DFT results

[r²SCAN] Hf₄Ir₇Ge₆ in Im3̄m: magnetic moment = 0.00 μB per formula unit
[PBE+U] rhombohedral FeF₃ in R3̄c: magnetic moment = 0.00 μB per formula unit
[r²SCAN+rVV10] PtPo₂ in P3̄m1: magnetic moment = 0.00 μB per formula unit
[r²SCAN] TiSn₆O₈ in F4̄3m: magnetic moment = 0.00 μB per formula unit
[PBE] MgMnOSe in Pm: magnetic moment = 0.00 μB per formula unit
[r²SCAN+rVV10] Cs₃Pt₂AuGe₂ in Cmcm: magnetic moment = 0.00 μB per formula unit
[r²SCAN] Mn₂FePd₈ in C2/m: magnetic moment = 0.00 μB per formula unit
[r²SCAN] ScVWO₇ in R3m: magnetic moment = 0.00 μB per formula unit
[HSE06] Cs₂AgMnCl₆ in I4/mmm: magnetic moment = 4.0 μB per formula unit
[r²SCAN+rVV10] AlTeF in Pbca: magnetic moment = 0.00 μB per formula unit
[r²SCAN] ScTa₂Os₅B₂ in P4/mbm: magnetic moment = 0.00 μB per formula unit
[r²SCAN+rVV10] Cs2CuTaSe4 in P1: magnetic moment = 0.00 μB per formula unit
[r²SCAN] NaLiZn₂As₂ in I4̄2d: magnetic moment = 0.00 μB per formula unit
[r²SCAN] Zr₆Ta₅C₁₀O₂ in P3̄m1: magnetic moment = 0.00 μB per formula unit
[r²SCAN] Ca₂HfTiO₆ in Pc: magnetic moment = 0.00 μB per formula unit
[r²SCAN+U] MgNiP₂O₇ in C2: magnetic moment = 0.00 μB per formula unit